* Al₄CuPt₃Ca₂ (space group P4̄m2), neutral Al monovacancy (V_Al) (site 1 of 3), 30-atom cell, from the pure elements: DFT (r2SCAN) formation energy 2.26 eV
* Bi₄Ge₃Se₆S₆ (space group R3c): DFT (r2SCAN) net magnetization 0.00 μB per atom
* VNbO₄ (space group I4₁md): r2SCAN+U electron effective mass 2.70 m_e
* SrPdAu11 (space group C2/m): DFT (r2SCAN) (remark: metallic, and in good metals electrons carry most of the heat) K/G 5.24, compressional wave velocity 3.14 km s⁻¹, speed of sound (transverse waves) 1.22 km s⁻¹, Debye sound velocity vD 1.39 km s⁻¹, Debye temperature (ΘD) 154 K, minimum phonon thermal conductivity 0.43 W/mK